PbS<sub>2</sub>Zn (Pmn2<sub>1</sub>) by rVV10 => lowest optical phonon at the zone centre (negative if imaginary) 16.89 cm⁻¹
Ba<sub>6</sub>HORb<sub>2</sub>Sb<sub>5</sub> (I4/mcm) by r²SCAN+rVV10 => bulk over shear modulus 1.63, longitudinal sound speed 3.20 km/s, transverse sound speed 1.86 km/s, mean sound speed 2.06 km/s, Debye temperature 185 K, minimum lattice thermal conductivity 0.35 W/(m K)
Bi<sub>3</sub>IrS<sub>6</sub> (P2<sub>1</sub>/m) by r²SCAN+rVV10 => electron mass (at 3° from the normal to the bc plane) 0.44 m_e, electron mass (along b) 0.68 m_e, electron mass (at 3° from c) 1.6 m_e
RuY<sub>2</sub> (Pnma) by r²SCAN, harmonic => lowest optical phonon at Γ (negative if imaginary) by r2SCAN 11 cm⁻¹, highest phonon at Γ without the LO shift by r2SCAN 184 cm⁻¹, lowest phonon among the waves that double the cell (negative if imaginary) by r2SCAN -20 cm⁻¹, most imaginary phonon (negative, or 0 if there is none) by r2SCAN -20 cm⁻¹, top of the phonon spectrum by r2SCAN 193 cm⁻¹
Ag<sub>4</sub>BaCa<sub>2</sub>La (R-3m) by r2SCAN => volume 28.2 Å³ per atom
HfTe4 (P21/m) by r2SCAN => density 6.44 g/cm³, energy above competing phases 27 meV/atom, cohesive energy 3.67 eV/atom
KGdZnSe3 (Cmcm) by r²SCAN+rVV10 shifted to the HSE06 gap => refractive index at long wavelengths 2.34, electronic permittivity 5.49, refractive index at 589 nm 2.49, birefringence at long wavelengths 0.119, birefringence at 589 nm 0.158, Abbe number 12
AgSe<sub>3</sub>Te (C2/m) by HSE06+SOC => undoped conductivity over relaxation time (best conducting, 300 K) 0.16 ×10¹⁸ per Ω m s, undoped conductivity over relaxation time (best conducting, 600 K) 2.1 ×10¹⁸ per Ω m s, undoped conductivity over relaxation time (best conducting, 900 K) 6.5 ×10¹⁸ per Ω m s, undoped conductivity over relaxation time (second, 300 K) 0.081 ×10¹⁸ per Ω m s, undoped conductivity over relaxation time (second, 600 K) 1.1 ×10¹⁸ per Ω m s, undoped conductivity over relaxation time (second, 900 K) 2.8 ×10¹⁸ per Ω m s
AlCu<sub>6</sub>Zr (P4/mmm) by r2SCAN => energy of formation -0.06 eV per atom
LiZn(CO<sub>3</sub>)(OH) (Pmn2<sub>1</sub>), point defect Zn<sub>Li</sub> by HSE06 => transition level above valence band (+1/-1) 4.89 eV, transition level below conduction band (+1/-1) 1.03 eV
Dy<sub>2</sub>O<sub>12</sub>W<sub>3</sub> (C2/c) by r2SCAN => electron Frohlich coupling 4.25, electron polaron binding 263 meV, electron polaron mass 7.6 m_e, hole Frohlich coupling 5.52, mean longitudinal polar phonon 58 meV
K3BAs2 (C2/c), holes by r²SCAN+SOC => highest power factor over relaxation time (with a coefficient of at least 100 microvolt per K, 300 K) 4.7 ×10¹⁰ W/(m K² s)
(C<sub>4</sub>H<sub>4</sub>N<sub>2</sub>)(C<sub>6</sub>H<sub>2</sub>O<sub>2</sub>F<sub>4</sub>) (P-1) by r²SCAN+rVV10 => nearest neighbours (H–O) 1.01 Å, nearest neighbours (C–H) 1.08 Å, nearest neighbours (C–N) 1.33 Å, nearest neighbours (C–F) 1.34 Å, nearest neighbours (C–O) 1.34 Å
Sc<sub>3</sub>Zn<sub>2</sub> (P4/mmm) by r2SCAN => electrons outside the atoms per formula unit 0.22
Al<sub>3</sub>In<sub>2</sub>La<sub>3</sub>Rh (P-62m) by r2SCAN => mean Bader basin volume (La) 24.0 Å³, mean Bader basin volume (Rh) 28.4 Å³, mean Bader basin volume (In) 32.2 Å³, mean Bader basin volume (Al) 19.5 Å³
K2TaCl6 (Fm-3m) by r²SCAN+rVV10 => calculated least direct gap 0.46 eV, calculated band gap with spin-orbit coupling 0.13 eV
Ruddlesden-Popper Sr2TiO4 (I4/mmm) by HSE06 => calculated least direct gap 3.76 eV, density 5.05 g/cm³, energy above competing phases -11 meV/atom [observed: density 4.7 g/cm³]
AgNaRb<sub>2</sub>Se<sub>2</sub> (Ibam) by r²SCAN+rVV10 => hole mass (along c) 0.88 m_e, hole mass (along a) 1.2 m_e, hole mass (along b) 17 m_e
C40 NbSi<sub>2</sub> (P6<sub>2</sub>22), at a temperature of 300 K by r2SCAN => cubic forces at classical thermal displacements percent of harmonic 13, four phonon percent of heat carrying phonons scattering 5, tunnelling percent of conductivity 1
AsBe<sub>5</sub>P<sub>7</sub>Zn<sub>7</sub> (P-4m2) by r2SCAN => shear modulus 46 GPa, Young's modulus 117 GPa
Na₂AgCoCl₆ (No. 164) by WC => hole mass (harmonic mean over directions) 2.486 m_e
SrIn3Ga2 (Immm) by r2SCAN => unscreened plasma energy of free electrons 4.75 eV, least unscreened plasma energy over polarisations 4.24 eV, lowest plasmon 11.67 eV, plasmonic quality −ε1/ε2 at 633 nm 0.22, sunlight absorbed by an opaque piece 30 %, daylight through a 10 nm film 15 %
CaIn<sub>6</sub>Ni<sub>4</sub> (I-42m) by r2SCAN => nearest neighbours (Ni–Ni) 2.51 Å, nearest neighbours (Ni–In) 2.56 Å, nearest neighbours (Ca–In) 3.24 Å
GaMgYZn<sub>2</sub> (I-4m2), cell parameters taken from MgYZn<sub>2</sub>Pb by r2SCAN => calculated band gap 0.00 eV